Crystal & Space group & Theory & Mean atomic volume [Å³/atom] \\
\hline
Cs$_2$PbNp$_2$Se$_6$ & C2/m, No. 12 & r²SCAN+rVV10 & 35.9 \\
AlSi$_8$As & R3m, No. 160 & r²SCAN+rVV10 & 20.6 \\
HgCdS$_2$ & P3m1, No. 156 & r²SCAN+rVV10 & 25.3 \\
K$_2$HF & R$\bar{3}$m, No. 166 & DFT (r2SCAN) & 20.4 \\
BaPu(BO$_3$)$_2$ & R$\bar{3}$, No. 148 & r²SCAN+U & 14.3 \\
Be$_2$CdPbSe$_4$ & I$\bar{4}$, No. 82 & r²SCAN+rVV10+SOC & 23.4 \\
La2ICl5 & Pm & r²SCAN+rVV10 & 28.1 \\
Mn$_3$AlC & Pm$\bar{3}$m, No. 221 & DFT (r2SCAN) & 12.4 \\